First-principles data

| formula | symmetry | system | functional | remark | result |
|---|---|---|---|---|---|
| cubic perovskite BaNbO3 | Pm-3m | O migration by the vacancy mechanism, path: the easiest | r2SCAN on a learned potential's paths | - | diffusion barrier 2.11 eV |
| C | - | diffusion of interstitial chlorine, diamond-cubic, -1 charge state | CCSD(T) embedded in RPA+ | The program warned of excitonic_instability at the lowest form or on the highest hop, so an electronic state may not be the lowest; At the highest saddle the closed shell isn't the lowest electronic state; If the spin changes on the way, to 2 unpaired electrons, the barrier in r2SCAN could be as low as 2.56 eV; If the spin changes on the way, to 2 unpaired electrons, the barrier in HSE06 could be as low as 2.89 eV; HSE06's own value at that k-point differs by 0.39 eV from that with the cell's usual sampling, so the defect's levels disperse or its state differs; not checked against measurements | energy barrier for migration in three dimensions 2.81 eV |
| BN | F-43m, cubic | diffusion of interstitial tin, zinc-blende, +2 charge state | r2SCAN | - | 3D migration energy barrier E_m 6.98 eV |
| GaAs | - | diffusion of interstitial calcium, zinc-blende, +2 charge state | r2SCAN | - | energy barrier for migration in three dimensions 1.49 eV |
| 1T-PdTe2 | - | tellurium vacancy diffusion, path: the easiest | r2SCAN+rVV10 on a learned potential's paths | - | diffusion barrier 0.76 eV |
| GaSb | - | diffusion of interstitial potassium, zinc-blende, +1 charge state | r2SCAN | - | energy barrier for migration in three dimensions 1.47 eV |
| SrTiO3 | - | Ru migration by the interstitial mechanism, tetragonal, charge +1, unpaired electrons: 1 | r2SCAN | The search reached its limit of time before it had tried every likely hop, so a lower path is likelier than usual; The lowest form's or the saddle's largest moves, in the smaller cell and then in HSE06, add up to over 0.8 Å, so HSE06's value is less sure; this method missed its lab check | energy barrier for migration in three dimensions 1.85 eV |
| ordered Cd0.25Zn0.75Te | P-43m, cubic | diffusion of interstitial tellurium, path: the easiest | HSE06 on a learned potential's paths | - | diffusion barrier 0.08 eV |
| ZnS | - | diffusion of interstitial chlorine, zinc-blende, -1 charge state | RPA+ on HSE06's orbitals | r2SCAN's value in the smaller cell, where this and the later corrections are taken, differs from the larger cell's by 0.23 eV; this method missed its lab check | energy barrier for migration in three dimensions 0.40 eV |
| Si3N4 | P63/m, hexagonal | diffusion of interstitial aluminum, β-phase, +3 charge state | HSE06 | - | E_mig along [0 0 1] 0.24 eV |
| Si2N2O | Cmc21, orthorhombic | diffusion of interstitial indium, orthorhombic, +1 charge state | HSE06 | - | E_mig along [0 0 1] 0.82 eV |
| GeO2 | P3121, trigonal | diffusion of interstitial platinum, α-quartz, neutral | HSE06 | - | E_mig along [0 0 1] 0.72 eV |
| RbF | - | rubidium vacancy diffusion, rock-salt, -1 charge state | RPA+ on r2SCAN's orbitals | - | energy barrier of the shortest elementary jump (3.99 Å) 0.75 eV |
| HfO2 | - | F migration by the interstitial mechanism, monoclinic, charge -1 | r2SCAN | this method missed its lab check | ΔE_m for migration in the (1 0 0) plane 1.52 eV |
| SnO2 | P42/mnm, tetragonal | diffusion of interstitial antimony, rutile, +3 charge state | r2SCAN | - | E_mig along [1 -1 0] 1.44 eV; E_m (3D, upper bound) 1.73 eV |
| SiC | - | Au migration by the interstitial mechanism, 3C, charge +1 | RPA+ on HSE06's orbitals | this method missed its lab check | energy barrier for migration in three dimensions 1.69 eV |
| CdTe | F-43m, cubic | diffusion of interstitial magnesium, zinc-blende, +2 charge state | r2SCAN | - | 3D migration energy barrier E_m 0.60 eV |
| GaP | - | B migration by the interstitial mechanism, zinc-blende, charge +1 | r2SCAN | - | energy barrier for migration in three dimensions 0.86 eV |